Simulation summary

crystal, functional, remark, total magnetic moment per formula unit [μ_B]
Th3P4-type Nd3Te4, MS2, 4f moments left out, 0.00